{"formula": "Cu3 Si1", "sg": "Pmm2", "xc": "DFT (r2SCAN)", "elastic constant (C44) [GPa]": 57.4, "elastic constant (C55) [GPa]": 55.8, "elastic constant (C66) [GPa]": 69.9}
{"formula": "Fe1 Ga1 Mn1", "sg": "Pnma", "case": "(201) surface plane", "xc": "DFT (r2SCAN)", "work function [eV]": 4.10}
{"formula": "Ca2 O4 Sn1", "sg": "Pbam", "case": "self-trapped hole (STH)", "xc": "DFT (r2SCAN)", "trapping energy [eV]": 0.57, "level above valence band [eV]": 1.58, "distortion energy [eV]": 1.01, "hopping barrier [eV]": 0.22}
{"formula": "Ag3 Br8 Os1", "sg": "C222", "xc": "hybrid DFT (HSE06)", "computed band gap [eV]": 0.00}